r²SCAN predicts that Na2MgSn (space group P63/mmc) has a static dielectric constant of 20.

HISS+SOC gives Ge₂As₂S₂Te₃ (space group R3m, #160) a calculated band gap of 0.2 eV.

r²SCAN+rVV10 gives C₁₄H₁₃AgBF₄N₅ (space group P-1, #2) an electrons per atom (filled shells, Ag 4d) of 9.8, a band centre from the valence band top (filled shells, Ag 4d) of -2.18 eV, an electrons per atom (filled shells, B 2p) of 0.8, a band centre from the valence band top (filled shells, B 2p) of -6.48 eV, an electrons per atom (filled shells, C 2p) of 2.7 and a band centre from the valence band top (filled shells, C 2p) of -5.37 eV.

r²SCAN+rVV10 and r²SCAN gives MoP2O8 (space group P21212) an elastic constant (C11) of 188 GPa, an elastic constant (C12) of 47.8 GPa, an elastic constant (C13) of 8.9 GPa, an elastic constant (C22) of 118 GPa, an elastic constant (C23) of 22.1 GPa and an elastic constant (C33) of 64.7 GPa.

HSE06 + SOC predicts that n-type carriers in potassium thiocyanate (space group Pbcm, #57) has a highest power factor over relaxation time (300 K) of 11 ×10¹⁰ W/(m K² s), a highest power factor over relaxation time (600 K) of 31 ×10¹⁰ W/(m K² s) and a highest power factor over relaxation time (900 K) of 44 ×10¹⁰ W/(m K² s).

r²SCAN predicts that YZr2F11 (space group Ibam) has a vibrational free energy (50 K) of 52 meV/atom, a vibrational free energy (100 K) of 50 meV/atom, a vibrational free energy (200 K) of 38 meV/atom, a vibrational free energy (298 K) of 17 meV/atom, a vibrational free energy (600 K) of -85 meV/atom and a vibrational free energy (1000 K) of -279 meV/atom.

DFT-LDA gives SrScAu2Ga2 (space group P-3m1) (on the lattice of SrYAu2Ga2) a density of states within about 0.2 eV of the Fermi level of 0.476 states/eV per atom.

r²SCAN+rVV10 gives C₃H₁₆N₆O₂S₃ (space group C2/c, #15) a hole mass (along b) of 15 m_e and a hole mass (along a) of 16 m_e.